Task: estimate the PET-OMAD-S+D3(BJ) (machine-learned potential) result for orthorhombic Ga₃AlPAs₃ (Amm2) (+1.5% isotropic strain within the (001) plane).
Answer: strain energy per atom 3.030 meV atom⁻¹ and mean in-plane stress σ∥ (positive = tensile) 1.488 GPa

Q: What does r2SCAN+U give for EuNpO4 (R-3m)?
A: The real part of the dielectric function at 633 nm is 8.2 and the ε2 at 633 nm is 2.1.